{"formula": "spinel MgSc2Se4", "sg": "Fd-3m", "xc": "r²SCAN", "net magnetic moment [μB per formula unit]": 0.00}